DFT-PBEsol gives ordered Al0.25In0.75P [P-43m] (uniaxial strain ∥ [110]: -1%) a cell volume per atom of 23.9 A^3/atom.
hybrid DFT (HSE06) predicts that RbMgBO3 [P213] has a calculated direct band gap of 6.29 eV, a crystallographic density Dx of 3.33 g/cm3 and a decomposition energy (negative if stable) of 0 meV atom⁻¹.